DFT results

Compound, Space group, Theory, Remark, Energy relative to the composition-weighted average of La2AlGa and La2AlGe in their Amm2 forms [meV per atom]
La6Al3Ga2Ge, C2, HSE03, doubtful: the cell and its end members may not have kept one structure, -3.136